DFT results

| compound | case | theory | ε(3+/2+) − E$_v$ [eV] | E$_c$ − ε(3+/2+) [eV] | ε(2+/+) − E$_v$ [eV] | E$_c$ − ε(2+/+) [eV] | ε(+/-) − E$_v$ [eV] | E$_c$ − ε(+/-) [eV] |
|---|---|---|---|---|---|---|---|---|
| high-temperature clinoenstatite (MgSiO$_3$) | Mg vacancy defect, crystallographic site 4e, x/a = 0, y/b = 0.74, z/c = 0.25 | HSE | 0.47 | 6.11 | 0.95 | 5.63 | 1.28 | 5.31 |